Computed values

r²SCAN predicts that AgInSn3 in C2/m has a theoretical band gap with spin-orbit coupling of 0.00 eV. HSE gives a random alloy of B0.933Ga0.067P in P63mc a theoretical band gap with spin-orbit coupling of 1.73 eV, a least direct gap at the points calculated of 4.17 eV and a theoretical gap bowing of 0.85 eV. HSE gives a chemically disordered alloy of Hf0.733Zr0.267S3 in P21/m a theoretical band gap with spin-orbit coupling of 1.96 eV, a theoretical least direct gap of 2.02 eV and a theoretical gap bowing of 0.06 eV. r²SCAN predicts that Au4CuInMg2 in R-3m has a theoretical band gap with spin-orbit coupling of 0.00 eV. r²SCAN predicts that Ge2PtRhZn4 in P-6m2 has a theoretical band gap with spin-orbit coupling of 0.00 eV. HSE gives a chemically disordered alloy of Ga0.969B0.031P in F-43m a theoretical band gap with spin-orbit coupling of 2.19 eV, a least direct gap at the points calculated of 2.84 eV and a theoretical gap bowing of 0.98 eV.